Calculations on Zn3Mo in #139 with r2SCAN yield a unit cell volume (Z = 2) of 114.6 Å³ and a volume per atom of 14.33 Å³.